DFT results

| Crystal | Space group | Case | Theory | Remark | Result |
|---|---|---|---|---|---|
| wurtz-stannite Ag2CdSiS4 (0 1 0) surface | - | - | r²SCAN+rVV10 | - | surface ionization energy 5.69 eV |
| Ni3In2S2 shandite (10-11) surface | - | top layer a half-occupied layer of NiIn, then S | DFT (r2SCAN) | - | outer atoms move out from slab middle (In) -0.22 Å; outer atoms move out from slab middle (Ni) -0.41 Å |
| SbTe2 | C2/m | - | r²SCAN+D3(BJ) | without LO-TO splitting | highest zone-center phonon 179 cm⁻¹ |
| Sc3CdN | Pm-3m | (310) surface | DFT (r2SCAN) | - | surface energy 1.79 J/m² |
| PoSe | P1 | - | r²SCAN+rVV10 | - | formation energy -0.06 eV per atom |
| BaAu2F12 | P1 | - | r²SCAN+rVV10 | - | energy above hull 0.0 meV/atom; cohesive energy 3.11 eV/atom; density 5.65 g/cm³; formation energy with spin-orbit coupling -1.776 eV/atom |
| Ag (110) (Fm-3m) on a Ga2O3 (100) (C2/m) substrate | - | - | r²SCAN+rVV10 | - | shortest distance across 2.41 Å; interface dipole 0.0236 eV |
| NaInBr4 | P212121 | - | r²SCAN+rVV10 | - | elastic constant (C44) 6.8 GPa; elastic constant (C55) 6.6 GPa; elastic constant (C66) 6.2 GPa |
| Gd2Ti2O5Te2 | I4/mmm | - | hybrid DFT (HSE06) | - | computed least direct gap 0.29 eV; density 6.00 g/cm³; energy above competing phases 33 meV/atom |
| Ta2NbAu6 | R-3m | - | LAK | doubtful: it includes the strain energy of another functional's geometry | energy of mixing from NbAu2 and TaAu2 in the P6/mmm structure -0.624 meV/atom |
| YMgPt4Ga2 | R-3m | - | DFT (r2SCAN) | - | mean Bader basin volume (Y) 14.8 Å³; mean Bader basin volume (Mg) 4.7 Å³; mean Bader basin volume (Pt) 22.9 Å³; mean Bader basin volume (Ga) 12.5 Å³ |
| BaLaAgTeS2 | Cmcm | - | HSE06+SOC | - | undoped conductivity over relaxation time (900 K) 9.4e-05 ×10¹⁸ per Ω m s |
| Y3NiIn3Si2 | P-62m | - | DFT (r2SCAN) | - | mean interband ε2 from 800 to 2500 nm 19 |
| Y6P2TeSe3 | C2/m | - | DFT (r2SCAN) | - | states at the Fermi level 0.28 per eV per atom |
| MgSn2O3 | Pmmn | free-standing 2D crystal, 1 layer | MGGAC | - | surface ionization energy 5.89 eV |
| Y2I3 | C2/m | neutral vacant iodine site (Va_{I}) (site 3 of 3), 30-atom cell | r²SCAN+D3(BJ) | - | mean outward shift of the defect site's first shell of neighbours -0.023 Å; largest shift of a host atom 0.100 Å |